Computed values

intermetallic CaAgZnAl$_{2}$ in Imm2 / PBEsol / density 4.540 g/cm^3 / average nearest-neighbor distance ⟨d$_{NN}$⟩ 2.659 Å / a 4.108 Å / lattice constant b 4.185 Å / unit cell dimension c 11.37 Å / mean bond length between the Ca site and its 16 nearest neighbours 3.352 Å
W6Fe7 in R-3m / r2SCAN / G 111 GPa / E 286 GPa / Poisson ratio (ν) 0.28 / density 14.4 g/cm^3 / bulk modulus 219 GPa / elastic anisotropy (universal index) 0.18
copper mercury manganese selenide (Cu$_{2}$HgMnSe$_{4}$) in I$\bar{4}$2m / r2SCAN / Cu 3d partial density of states at the Fermi level per eV per Cu atom 0.41 / Hg 5d partial density of states at the Fermi level per eV per Hg atom 0.031 / Mn 3d partial density of states at the Fermi level per eV per Mn atom 0.23 / Se 4p partial density of states at the Fermi level per eV per Se atom 0.42
Cl1 Mn1 O2 Sr1 in Cmcm / r2SCAN+U / energy above the convex hull 0.0 meV per atom / density 3.79 g/cm^3
orthorhombic ordered Ba0.5Sr0.5FeRhP2 in C222, orthorhombic / PBEsol / mean atomic volume 18 Å³ per atom
technetium osmium nitride (Tc$_{2}$OsN) in P$\bar{6}$m2 / r2SCAN / mean atomic volume 12 Å³ per atom
yttrium rhodium silicide (Y$_{2}$Rh$_{3}$Si) in R$\bar{3}$m / r2SCAN / 4d-projected electron count per Y site in the occupied bands 2.0 / occupied Y 4d band centre relative to E$_{F}$ -2.72 eV / 4d-projected electron count per Rh site in the occupied bands 8.4 / occupied Rh 4d band centre relative to E$_{F}$ -2.70 eV / 3p-projected electron count per Si site in the occupied bands 2.8 / occupied Si 3p band centre relative to E$_{F}$ -3.84 eV
RbBF4 in Pnma, electrons / r2SCAN+SOC / (PF/τ)_max (600 K) 8.8 ×10¹⁰ W/(m K² s) / (PF/τ)_max (900 K) 16 ×10¹⁰ W/(m K² s)
Ca12Ag6In in Im-3 / r2SCAN / average partial charge on calcium by Bader partitioning 1.20 e / average partial charge on silver by Bader partitioning -1.86 e / average partial charge on indium by Bader partitioning -3.21 e
copper zirconium fluoride (CuZrF$_{6}$) in P$\bar{1}$ / r2SCAN / electron effective mass m* 28.00 mₑ
Sr2Pd3Ge2 in C2/m / r2SCAN / C$_{46}$ -0.9 GPa
potassium gallium germanide (KGaGe) in P$\bar{6}$m2 / r2SCAN shifted to the HSE06 gap / calculated optical absorption onset relative to E$_{g}$ 0.49 eV / direct optical absorption onset E$_{onset}$ at 10 μm⁻¹ 1.09 eV / optical absorption coefficient for vertical transitions at a wavelength of 589 nm 40 per μm / ideal solar cell efficiency for a 0.5 μm thick absorber with direct absorption only 10.0 %
wurtzite BeTe, $\mathrm{Te_{i}}$ center, at the chemical potential limit most favorable to the defect / r2SCAN with HSE06 band edges / formation energy in the +2 charge state with the Fermi level at the valence band maximum 3.88 eV / formation energy in the +1 charge state with the Fermi level at the valence band maximum 3.98 eV / formation energy in the 0 charge state with the Fermi level at the valence band maximum 4.24 eV / formation energy in the -1 charge state with the Fermi level at the valence band maximum 6.68 eV / formation energy in the -2 charge state with the Fermi level at the valence band maximum 8.86 eV
terbium copper antimonide (Tb$_{3}$Cu$_{3}$Sb$_{4}$) in I$\bar{4}$3d, $\mathrm{Mg_{Cu}}$ center / r2SCAN with HSE06 band edges (remark: further charges may be stable; 4f levels left out) / (0/+1) level relative to the valence band maximum 0.57 eV / (0/+1) level's depth below the conduction band minimum 0.01 eV
Ba1 O7 S2 in P$\bar{1}$, $\mathrm{N_{O}}$ center, Wyck. 2i, x/a = 0.17, y/b = 0.52, z/c = 0.83 / r2SCAN with HSE06 band edges / unpaired electron number in the q = +1 state 0.00 / unpaired electron number in the q = 0 state 1 / unpaired electron number in the q = -1 state 0.00
GdNbO4 in I41/a / PBEsol / highest spin magnetic moment among all atomic sites 6.784 μ_B